NdPtAl (#62) was studied in r²SCAN, where its zz component of the Al electric-field-gradient tensor in its principal axis system equals -1.03 ×10²¹ V/m², its modulus of the aluminum nuclear quadrupole coupling e²Qq/h equals 3.66 MHz and its frequency of the uppermost Al NQR line equals 1.10 MHz. Within r²SCAN, Ta2Nb10RuAu3 (#47) is found to have a zz component of the Ta electric-field-gradient tensor in its principal axis system of -16.0 ×10²¹ V/m², a tantalum electric field gradient (EFG) asymmetry parameter of 0.87, a modulus of the tantalum nuclear quadrupole coupling e²Qq/h of 1225 MHz, a frequency of the uppermost Ta NQR line of 241 MHz and a zz component of the Ru electric-field-gradient tensor in its principal axis system of 0.48 ×10²¹ V/m². Within r²SCAN, CeAcSbO2 (I4mm) is found to have a zz component of the Ac electric-field-gradient tensor in its principal axis system of 0.70 ×10²¹ V/m², an actinium electric field gradient (EFG) asymmetry parameter of 0.75, a zz component of the Sb electric-field-gradient tensor in its principal axis system of -21.2 ×10²¹ V/m², an antimony electric field gradient (EFG) asymmetry parameter of 0.22, a modulus of the antimony nuclear quadrupole coupling e²Qq/h of 279 MHz and a frequency of the uppermost Sb NQR line of 82.8 MHz. Within r²SCAN, BaRu2BP (I4mm) is found to have a zz component of the P electric-field-gradient tensor in its principal axis system of -1.56 ×10²¹ V/m² and a phosphorus electric field gradient (EFG) asymmetry parameter of 0.00. Ti2AgZn (#123) was studied in r²SCAN, where its zz component of the Zn electric-field-gradient tensor in its principal axis system equals -4.66 ×10²¹ V/m², its zinc electric field gradient (EFG) asymmetry parameter equals 0.00, its modulus of the zinc nuclear quadrupole coupling e²Qq/h equals 13.8 MHz and its frequency of the uppermost Zn NQR line equals 4.13 MHz. C20H16Cl2O4S2 (#2) was studied in r2SCAN+rVV10, where its zz component of the S electric-field-gradient tensor in its principal axis system equals 0.79 ×10²¹ V/m², its sulfur electric field gradient (EFG) asymmetry parameter equals 0.89, its modulus of the sulfur nuclear quadrupole coupling e²Qq/h equals 1.33 MHz, its frequency of the uppermost S NQR line equals 0.750 MHz, its zz component of the Cl electric-field-gradient tensor in its principal axis system equals 34.8 ×10²¹ V/m² and its chlorine electric field gradient (EFG) asymmetry parameter equals 0.12. Th2Ge (#140) was studied in r²SCAN, where its zz component of the Th electric-field-gradient tensor in its principal axis system equals -35.7 ×10²¹ V/m², its thorium electric field gradient (EFG) asymmetry parameter equals 0.83, its modulus of the thorium nuclear quadrupole coupling e²Qq/h equals 2681 MHz, its frequency of the uppermost Th NQR line equals 730 MHz, its zz component of the Ge electric-field-gradient tensor in its principal axis system equals 13.5 ×10²¹ V/m² and its germanium electric field gradient (EFG) asymmetry parameter equals 0.00. La2BiNF (#119) was studied in r²SCAN, where its zz component of the La electric-field-gradient tensor in its principal axis system equals -11.1 ×10²¹ V/m², its lanthanum electric field gradient (EFG) asymmetry parameter equals 0.64, its modulus of the lanthanum nuclear quadrupole coupling e²Qq/h equals 55.4 MHz, its frequency of the uppermost La NQR line equals 11.4 MHz, its zz component of the Bi electric-field-gradient tensor in its principal axis system equals -75.4 ×10²¹ V/m² and its bismuth electric field gradient (EFG) asymmetry parameter equals 0.00. Within r²SCAN, CuTaO3 (#62) is found to have a zz component of the Cu electric-field-gradient tensor in its principal axis system of 7.29 ×10²¹ V/m², a copper electric field gradient (EFG) asymmetry parameter of 0.71, a modulus of the copper nuclear quadrupole coupling e²Qq/h of 38.8 MHz, a frequency of the uppermost Cu NQR line of 21.0 MHz, a zz component of the Ta electric-field-gradient tensor in its principal axis system of -7.31 ×10²¹ V/m² and a tantalum electric field gradient (EFG) asymmetry parameter of 0.68. Na3Mg2TaO6 (#12) was studied in r²SCAN, where its zz component of the Mg electric-field-gradient tensor in its principal axis system equals 0.56 ×10²¹ V/m², its magnesium electric field gradient (EFG) asymmetry parameter equals 0.01, its modulus of the magnesium nuclear quadrupole coupling e²Qq/h equals 2.70 MHz, its frequency of the uppermost Mg NQR line equals 0.811 MHz, its zz component of the Ta electric-field-gradient tensor in its principal axis system equals 13.2 ×10²¹ V/m² and its tantalum electric field gradient (EFG) asymmetry parameter equals 0.13. Ba2SiSe4 (P21/m) was studied in r2SCAN+rVV10, where its zz component of the Si electric-field-gradient tensor in its principal axis system equals -0.60 ×10²¹ V/m² and its silicon electric field gradient (EFG) asymmetry parameter equals 0.90. Rb3ZnBr5 (Pnma) was studied in r2SCAN+rVV10, where its zz component of the Zn electric-field-gradient tensor in its principal axis system equals 1.16 ×10²¹ V/m², its zinc electric field gradient (EFG) asymmetry parameter equals 0.75, its modulus of the zinc nuclear quadrupole coupling e²Qq/h equals 3.43 MHz and its frequency of the uppermost Zn NQR line equals 0.946 MHz.